Calculated properties

We ran GGA-PBE on trigonal AlGa5P6 [P3m1] and found that its static dielectric constant is 12.
When rhombohedral H6K2O6Ti [R-3] is calculated with r²SCAN, the static dielectric constant is 9.
When rhombohedral LiNdO6Ti2 [R3] is calculated with r²SCAN, the static dielectric constant is 61. When Li0.5Nd0.5TiO3 (alloy, perovskite) is measured, the static permittivity is 75.4 (ceramic, at microwave frequency, network analyzer).
We ran r²SCAN on orthorhombic ClMgNaSe [Pmc2_1] and found that its static dielectric constant is 5.
We ran r²SCAN on tetragonal B4Li2O7 [I4_1cd] and found that its static dielectric constant is 6. As measured, it has a static permittivity of 9.5 (single crystal, for (110)-<001> SAW cut).
When rhombohedral F6LiTa [R-3] is calculated with r²SCAN, the static dielectric constant is 6.
We ran HSE on rhombohedral O13Pb3Ta4 [R3m] and found that its static dielectric constant is 80.
We ran GGA-PBEsol on orthorhombic AlGaInP3 [Imm2] and found that its static dielectric constant is 13.
When β-ClHfN (under biaxial strain of +1.5% in the (0001) plane, other dimensions fixed) is calculated with PBE+D3(BJ), the static dielectric constant is 11.
We ran GGA-PBEsol on rhombohedral InO3Sc [R3c] and found that its static dielectric constant is 16.
When rhombohedral As2HfO7 [R-3] is calculated with r²SCAN, the static dielectric constant is 10.
When Tl2SnCl6 [Fm-3m] is calculated with r2SCAN+rVV10, the static dielectric constant is 18.
We ran r2SCAN+rVV10 on rhombohedral LaNaS2 [R-3m] and found that its static dielectric constant is 13.
When rhombohedral B2O4Sr [R-3] is calculated with r2SCAN+rVV10, the static dielectric constant is 6.
We ran r2SCAN+rVV10 on tetragonal BeGa2Te4 [I-4] and found that its static dielectric constant is 11.
We ran r2SCAN+rVV10 on CsHgScSe3 [Pnma] and found that its static dielectric constant is 18.